| Compound | Space group | Functional | Result |
|---|---|---|---|
| D022 TaAl3 | I4/mmm, tetragonal | PET-OMat-S (machine-learned potential) | unit cell volume (Z = 2) 128.0 Å³ |
| Ba2MgReN4 | P21/m, monoclinic | DFT-r2SCAN | unit cell volume 272.8 Å³; number of atoms in the cell 16; volume per atom 17.05 Å³ |
| CsHP2O6 | P1, triclinic | DFT-r2SCAN | volume of the unit cell 168.0 Å³; number of formula units Z 1 |
| BaMgIn2Ge | Imm2, orthorhombic | DFT-HSE06 | conventional cell volume 275.6 Å³; number of formula units Z 2; volume per atom 27.56 Å³ |
| SnPtS2Se2 | C2/m, monoclinic | PBE+D3(BJ) | unit cell volume 269.8 Å³; number of formula units Z 2; volume per atom 22.49 Å³ |
| La2HfO4 | R-3m, rhombohedral | DFT-r2SCAN | conventional cell volume (hexagonal axes, 231 atoms) 4038 Å³ |
| Hg5S4Te | R3m, rhombohedral | HISS+SOC | volume of the unit cell (hexagonal axes) 805.2 Å³; number of formula units Z 3; volume per atom 26.84 Å³ |
| BaPd2Sn | Pmmn, orthorhombic | DFT-r2SCAN | unit cell volume 207.8 Å³; number of atoms in the cell 8 |
| Y2In2AlN5 | C2/m, monoclinic | DFT-PBEsol | volume of the unit cell (20 atoms) 248.0 Å³ |
| wurtzite AlN | P63mc | r²SCAN+rVV10 | unit cell volume 41.40 Å³; number of atoms in the cell 4; volume per atom 10.35 Å³ |
| CsAlF4 | P4/mmm, tetragonal | DFT-PBEsol | unit-cell volume (6 atoms) 89.73 Å³; volume per atom 14.96 Å³ |
| BaAu2S2 | I41/amd | r²SCAN+rVV10 | cell volume (20 atoms) 526.0 Å³ |
| Ga2I3Br | C2, monoclinic | rVV10 | unit cell volume 466.2 Å³; number of formula units Z 2 |
| AgAuCu2Sn8 | I4/mmm | DFT-HSE06 | unit cell volume 576.6 Å³; number of atoms in the cell 24; volume per atom 24.03 Å³ |
| Ti3TaAl2C2 | P3m1, trigonal | DFT-r2SCAN | volume of the conventional unit cell (8 atoms) 111.4 Å³ |
| NbPd3Te | Pmmm, orthorhombic | DFT-r2SCAN | volume of the conventional unit cell (Z = 4) 390.8 Å³ |